Simulation summary

r2SCAN+rVV10 predicts that a Pd2Si(0001) (P-62m)/MoSe2(0001) (P6_3/mmc) junction has a shortest nearest-neighbor distance across the interface of 2.54 angstrom and an interfacial dipole of 0.19 eV.
hybrid DFT (HSE06) predicts that Sn migration by the vacancy mechanism in ZnO in P63mc (wurtzite, on Zn's site, paired with a vacancy of Zn, charge 0) has a migration barrier within the (0 0 1) plane of 1.38 eV and a highest saddle-point energy for solute jumps of 1.25 eV.
r2SCAN with spin–orbit coupling predicts that YSiF7 in P21 has a valence-band spin splitting Δv of 3 meV and a magnitude of the conduction-band spin splitting of 0.00 meV.
hybrid DFT (HSE06) gives Ti3Zn2Ga in P4/mmm (remark: without LO-TO splitting) a highest Γ-point phonon frequency of 251 1/cm.
DFT (r2SCAN) predicts that MgCu4Au in F-43m has a D(EF) of 0.32 per eV per atom.
PET-OMat-S (machine-learned potential) gives CaIr5 in P6/mmm a heat of formation of -0.01 eV per atom.
hybrid DFT (HSE06) gives Cu4TeSe2S in I-4 a theoretical bandgap energy of 0.00 eV.
r2SCAN with HSE06 band edges predicts that Zr3Ga2 on AlSb(001) (remark: this method failed its lab check) has an n-SBH of 0.74 eV and a p-SBH of 0.83 eV.
DFT (r2SCAN) gives YAlTiO5 in Pbam an electron effective mass along the c axis of 1.2 m_0, an electron mass parallel to the b-axis of 2.1 m_0 and an effective mass of electrons along the crystallographic a axis of 4.1 m_0.
DFT (r2SCAN) predicts that ZnAl2Se4 in P-42m has a B/G of 1.71, a compressional wave velocity of 4.55 km/s, a transverse elastic wave velocity vt of 2.61 km/s, an average speed of sound of 2.90 km/s, a θD of 299 K and a glass limit of κ_lat of 0.65 W m-1 K-1.
r2SCAN+rVV10 gives Ta(110) on HfC(110) (rock salt structure) an equilibrium interface separation deq of 1.25 angstrom.
DFT (PBEsol) predicts that ZnCdO4 in P2_1/c has a hole effective mass (harmonic mean over directions) of 1.110 m_0, a modulus of rigidity (Hill average) of 49.03 GPa, a Young's modulus E in the Hill approximation of 131.4 GPa, a highest Γ-point phonon frequency of the simulation cell of 852.6 1/cm, a mixing energy relative to ZnO2 and CdO2 in the Pa-3 structure of 25.80 meV atom⁻¹ and a Poisson's ratio (Voigt–Reuss–Hill average) of 0.340.
r2SCAN+rVV10 predicts that amorphous Al54Hf32Ta14 oxide (remark: a learned potential made the glass) has a density ρ of 6.31 g/cm³.
DFT (r2SCAN) gives a (010)-oriented LiAlCl4 surface in P2_1/c (2 Cl (out of AlCl3) termination above AlCl (out of AlCl3) and Cl) a Δz of surface Cl (positive away from the slab center) of 0.01 angstrom.
HSE06 with spin–orbit coupling gives holes in Y2RhSbO7 in Imma a maximum PF/τ at 300 K of 5.2 ×10¹⁰ W/(m K² s), a maximum PF/τ at 600 K of 12 ×10¹⁰ W/(m K² s) and a maximum PF/τ at 900 K of 16 ×10¹⁰ W/(m K² s).
DFT (r2SCAN) gives Hf2SnSb3 in P-4m2 a volume of 23.8 A^3/atom.
r2SCAN with HSE06 band edges predicts that the P_O defect in YZnPO in R-3m (under the most favorable growth conditions for the defect) has a defect formation energy at the valence band maximum (q = +1) of 3.58 eV, a defect formation energy at the valence band maximum (q = 0) of 3.12 eV and a defect formation energy at the valence band maximum (q = -1) of 3.14 eV.
hybrid DFT (HSE06) predicts that KSrPmBr6 in P-31c (remark: 4f levels left out) has a theoretical bandgap energy of 5.45 eV.
DFT (r2SCAN) gives Ti4VB6 in Cmmm a real relative permittivity (n² − k²) at 633 nm of 0.54 and an absorptive part ε2 of the complex permittivity for 633 nm light of 18.
r2SCAN+rVV10 gives Ba2ScGaSe5 in Cmc2_1 a stiffness coefficient c11 of 93.5 GPa, a stiffness coefficient c12 of 24.5 GPa, a stiffness coefficient c13 of 32.0 GPa, a stiffness coefficient c22 of 56.9 GPa, a stiffness coefficient c23 of 33.1 GPa and a stiffness coefficient c33 of 61.7 GPa.
r2SCAN+rVV10 shifted to the HSE06 gap gives C8H16N4S2 in C2/c a theoretical energy difference ΔE (absorption onset minus band gap) of 0.05 eV, an optical absorption edge at 10 μm⁻¹ (direct transitions only) of 3.92 eV, an α_direct at λ = 589 nm of 0.00 per μm and an ideal solar conversion efficiency of a 0.5 micron thick PV cell without phonon-assisted absorption of 5.9 %.
HSE06, of the electrons alone, at long wavelengths gives La2MgTiO6 in P2_1/c a linear birefringence of 0.031 and a refr. index of 2.112.
DFT (r2SCAN) gives Cu3MgO4 in Pmm2 a hull distance of 56 meV atom⁻¹, a cohesive energy (E_coh) of 4.36 eV per atom and a density ρ of 5.80 g/cm³.
hybrid DFT (HSE06) gives Zr3Ni2Ge4 in C2/m a theoretical bandgap energy of 0.00 eV.
DFT (r2SCAN) gives YHf in P-6m2 an average Bader volume per Y atom of 19.9 Å3 and an average Bader volume per Hf atom of 33.4 Å3.
DFT (r2SCAN) predicts that CoPdPt3 in C2/m has an average Bader volume per Co atom of 10.3 Å3, an average Bader volume per Pd atom of 14.6 Å3 and an average Bader volume per Pt atom of 16.0 Å3.
a dielectric-dependent hybrid with spin–orbit coupling gives K0.5Na0.5NbO3/AgTa0.25Nb0.75O3 on K0.5Na0.5NbO3(001) a valence band offset (K0.5Na0.5NbO3 relative to AgTa0.25Nb0.75O3) of -0.649 eV, a theoretical energy gap of K0.5Na0.5NbO3 of 3.07 eV and a theoretical energy gap of AgTa0.25Nb0.75O3 of 2.44 eV.
r2SCAN+rVV10 predicts that a MoSeTe/InSe heterobilayer has an adhesion energy of 14.1 meV/Å^2, an interface spacing of 3.75 angstrom and an interfacial dipole of -0.0780 eV.
an optimally tuned hybrid (PBE-based, with a spin-orbit correction) gives PdSeO3 in C2/m a theoretical Eg^dir − Eg (optimally tuned hybrid) of 0.00 eV.
DFT (r2SCAN) gives Mo6PtGe in Pm-3 a heat of formation of -0.15 eV per atom.
r2SCAN+rVV10 with HSE06 band edges gives Sc on Bi's site in BiScTe3 in R3m (in the growth that favours it most) a defect formation energy at the valence band maximum (q = 0) of 0.21 eV.
r2SCAN+rVV10 gives the (10-2) surface of HgZn4Se5 in P21 a surface energy of 0.45 J m⁻².